Q: What does AM05 give for cesium potassium phosphide (CsK₂P) (Fm3̄m, No. 225)?
A: The Poisson's ratio (Voigt–Reuss–Hill average) is 0.280, the aggregate compressional wave velocity V_P is 3.117 km/s, the polycrystalline shear wave velocity is 1.722 km/s and the Debye temperature Θ_D from the average sound velocity is 177.1 K.